PdAu3 (Fmmm)
functional: r²SCAN
unit cell volume (Z = 4): 269.1 Å³

orthorhombic BaSc$_{2}$Sb (Cmcm)
functional: r²SCAN+rVV10
unit cell volume (16 atoms): 496.8 Å³

trigonal Lu$_{2}$In$_{3}$P$_{5}$ (P3m1)
functional: r²SCAN+rVV10
unit cell volume: 1882 Å³
number of formula units Z: 8

Ga2PAs (P3m1)
functional: LDA
unit cell volume (8 atoms): 168.5 Å³

PHClF (P-1)
functional: r²SCAN+D4
unit cell volume (Z = 2): 153.3 Å³

cubic La$_{3}$Th (Pm-3m)
functional: r²SCAN+rVV10
unit cell volume: 135.8 Å³
number of formula units Z: 1

orthorhombic Sr$_{3}$GeSe$_{4}$ (Pmn2$_{1}$)
functional: r²SCAN+rVV10
unit cell volume (16 atoms): 470.4 Å³

rhombohedral bismuth(III) selenide
functional: r²SCAN+rVV10
unit cell volume (hexagonal axes, Z = 3): 437.6 Å³
volume per atom: 29.17 Å³

O3-sodium cobalt oxide (R-3m)
functional: GGA-PBE
unit cell volume (hexagonal axes, 12 atoms): 116.2 Å³
volume per atom: 9.684 Å³

monoclinic (H$_{3}$O)Cl$_{3}$·H$_{2}$O (Pc)
functional: r²SCAN+D4
unit cell volume (Z = 2): 285.2 Å³

monoclinic potassium metavanadate (P2$_{1}$/m)
functional: r²SCAN
unit cell volume: 186.6 Å³
number of atoms in the cell: 10

zinc-blende cadmium selenide (F-43m)
functional: BLYP
unit cell volume (8 atoms): 247.2 Å³

monoclinic TaNbV$_{3}$ (Cm)
functional: HSE12s
unit cell volume (10 atoms): 151.4 Å³

Re4Os2Ir (P21/m)
functional: r²SCAN
unit cell volume: 201.0 Å³
number of formula units Z: 2

Dy2Ga7Ge5 (P1)
functional: r²SCAN
unit cell volume (14 atoms): 313.5 Å³
volume per atom: 22.39 Å³

monoclinic Fe$_{4}$Co$_{2}$PtNi (C2/m)
functional: PET-OMat-S (machine-learned potential)
unit cell volume: 191.9 Å³
number of atoms in the cell: 16
volume per atom: 11.99 Å³